Computed values

compound & symmetry & system & method & remark & result \\
\hline
Ho$_{3}$Ga$_{5}$O$_{12}$ garnet & - & - & r²SCAN & 4f levels left out & gap slope with pressure 37.5 meV/GPa; theoretical gap slope with log volume -6.81 eV; theoretical least direct gap slope with log volume -6.81 eV; hydrostatic bulk modulus 182 GPa \\
orthorhombic Cu$_{2}$SnTe$_{3}$(101) on fcc Cu(111) & - & - & r2SCAN+rVV10 & - & work of separation 1.56 J/m²; shortest distance across 2.46 Å; contact potential -0.432 eV \\
Fe$_{2}$BiCl$_{8}$ & C2/m, no. 12 & - & r2SCAN+U+rVV10 shifted to the HSE06 gap & - & direct absorption at 589 nm 1.7 per μm \\
IrFeLaO$_{6}$ & P312, no. 149 & - & r2SCAN+U and HSE06 & - & largest longitudinal e 0.07 C/m²; largest longitudinal d 1.7 pC/N; largest shear d 12.0 pC/N; size of hydrostatic d 0.0 pC/N; largest longitudinal g 5.4 mV m/N; largest thickness coupling k2 0.0 % \\
(ClF6)(BF4) & P4/n & - & HSE & - & theoretical least direct gap 2.38 eV \\
MnZn6 & R-3m & - & r²SCAN & - & shear modulus 41.3 GPa; Young's modulus 107 GPa; Poisson ratio 0.29; density 7.14 g/cm³; hydrostatic bulk modulus 86.1 GPa; universal anisotropy index 1.3 \\
Sc3Ru3BP2 & P-62m & - & r²SCAN & - & plasma frequency 2.65 eV; rms Fermi velocity 4.56 ×10⁵ m/s; resistivity times mean free path 33.7 ×10⁻¹⁶ Ω m²; lowest plasma frequency 1.01 eV; highest plasma frequency 4.36 eV; resistivity times mean free path along best axis 12.7 ×10⁻¹⁶ Ω m² \\
Mo2S3 & P21/m & - & HSEsol & - & magnetic moment 0.07 μB per atom \\
Pd8Ge & I4/mmm & (301) surface & the study of adsorption in HSE06 (starting from r2SCAN's structures) & - & adsorption energy of H by HSE06 -0.77 eV; adsorption energy of S by HSE06 -1.526 eV; adsorption energy of H less that of S by HSE06 0.76 eV \\
CaB$_{3}$O$_{6}$H & Pna2$_{1}$, no. 33 & - & r²SCAN & - & volume 9.3 Å³ per atom \\
ordered Ba$_{0.5}$Sr$_{0.5}$As & P$\bar{6}$2m, no. 189 & - & r2SCAN+rVV10 & - & gap slope with pressure 9.4 meV/GPa; theoretical gap slope with log volume -0.38 eV; theoretical least direct gap slope with log volume 0.46 eV; hydrostatic bulk modulus 40.4 GPa \\
C8H9N3S & P21 & - & r2SCAN+rVV10 & - & field gradient Vzz (S) 17.4 ×10²¹ V/m²; field gradient's asymmetry (S) 0.95; quadrupole coupling size (S) 29.2 MHz; highest NQR line (S) 16.6 MHz \\
Fe$_{4}$BaSb$_{2}$O$_{12}$ & I4/m, no. 87 & - & r2SCAN+U & - & sizes of spin moments (with spin-orbit coupling, Fe) 3.95 μB \\
C$_{3}$H$_{8}$MnN$_{2}$O$_{6}$ & Pna2$_{1}$, no. 33 & - & r2SCAN+U+rVV10 & - & Neel temperature 8.6 K; mean field temperature 12 K; Curie Weiss temperature -12 K; magnon bandwidth 1.3 meV; fastest magnon speed 0.68 km/s \\
C49-TiSi2 on O-terminated diamond(001) & - & - & r²SCAN & - & interface energy -5.12 J/m² \\
Li2Mo3S4 & P1 & - & r²SCAN & - & electron density of states mass 3.2 m_e; effective density of conduction states at 300 K 1.5e+20 per cm³; distance to the next conduction band 0.16 eV; hole mass 2.7 m_e; hole density of states mass 4.8 m_e; effective density of valence states at 300 K 2.7e+20 per cm³ \\
BaTa/a-Al$_{2}$O$_{3}$ gate stack & - & - & r2SCAN with HSE06 band edges & a learned potential made the glass; doubtful & hole barrier 5.11 eV \\
Sc in place of Ga or In at the interface of In0.25Ga0.75As on GaAs(001) & - & 0.78×10¹⁴ per cm² & r²SCAN & - & segregation energy (from the interior of GaAs) -0.24 eV; segregation energy (from the interior of In0.25Ga0.75As) 0.05 eV; shift of the band offsets (In0.25Ga0.75As less GaAs) 0.00 eV \\
La6Au2CO & P21/c & - & r²SCAN & - & resistivity times mean free path along worst axis 32.4 ×10⁻¹⁶ Ω m² \\
YLa$_{3}$O$_{6}$ & Ia$\bar{3}$, no. 206 & substitutional Mg on the La site & r2SCAN with HSE06 band edges & - & transition level above valence band (+2/+1) 0.86 eV; transition level below conduction band (+2/+1) 3.66 eV; transition level above valence band (+1/0) 0.99 eV; transition level below conduction band (+1/0) 3.53 eV; transition level above valence band (0/-1) 1.09 eV; transition level below conduction band (0/-1) 3.44 eV \\
C$_{5}$H$_{4}$NI & Fdd2, no. 43 & - & r2SCAN+rVV10 & - & energy above hull 351 meV/atom; cohesive energy 4.84 eV/atom; density 2.43 g/cm³; formation energy with spin-orbit coupling 0.080 eV/atom \\
SmRbO$_{2}$ & R$\bar{3}$m, no. 166 & Rb-on-Sm antisite defect, at the allowed chemical potentials that minimize its formation energy & r2SCAN with HSE06 band edges & further charges may be stable & formation energy with Fermi level in mid gap 0.12 eV \\
TiSeI & P21/c & - & r2SCAN+rVV10 & - & formation energy -1.11 eV per atom \\
LaY3Cu4 & P4/mmm & - & r²SCAN & - & shear modulus 31.6 GPa; Young's modulus 82.4 GPa; Poisson ratio 0.30; density 6.33 g/cm³; hydrostatic bulk modulus 69.4 GPa; universal anisotropy index 0.03 \\
Ga$_{2}$Rh$_{4}$MgSc & P4/mmm, no. 123 & - & r²SCAN & - & unscreened plasma energy of free electrons 4.05 eV; lowest plasmon 15.57 eV; sunlight absorbed by an opaque piece 47 %; daylight through a 10 nm film 25 %; width of hyperbolic range 0.00 eV; mean interband ε2 from 800 to 2500 nm 28 \\
smithsonite (zinc carbonate) & - & - & r²SCAN & - & bulk over shear modulus 2.34; longitudinal sound speed 6.91 km/s; transverse sound speed 3.61 km/s; mean sound speed 4.03 km/s; Debye temperature 570 K; minimum lattice thermal conductivity 1.8 W/(m K) \\
ordered Sc$_{0.5}$In$_{0.5}$N & R$\bar{3}$m, no. 166 & under 2 GPa & PET-MAD-S 1.6 (machine-learned potential) & - & mean lattice thermal conductivity at 300 K 17.19 W/(m K); lattice thermal conductivity across the c axis at 300 K 18.76 W/(m K); lattice thermal conductivity along the c axis at 300 K 14.05 W/(m K); mean lattice thermal conductivity at 300 K with a single isotope of each element 17.21 W/(m K) \\
Hf$_{3}$N$_{4}$ (hafnium(IV) nitride) & C2/m, no. 12 & - & r²SCAN & - & rms displacement along one axis at 298 K (Hf) 0.056 Å; rms displacement along one axis at 298 K (N) 0.062 Å \\
hexagonal YSi$_{2}$(10$\bar{1}$1) on cubic NaBr(100) & - & - & r2SCAN+rVV10 & - & shortest distance across 3.15 Å; interface dipole 0.582 eV \\
SrAlSi & P-6m2 & - & r²SCAN & - & bulk modulus 56 GPa \\
PdLaSbO$_{6}$ & P$\bar{3}$1c, no. 163 & - & r²SCAN & - & distance to the next valence band 0.00 eV \\
BOS & P1 & - & r2SCAN+rVV10 & - & elastic constant (C44) 16.0 GPa; elastic constant (C55) 12.1 GPa; elastic constant (C66) 10.2 GPa; elastic constant (C14) -5.2 GPa; elastic constant (C15) -3.1 GPa; elastic constant (C16) 4.4 GPa \\